Computed values

Ba5In2Al2IrO13Cl [P63/mmc]; HSE06; computed E_gap: 1.73 eV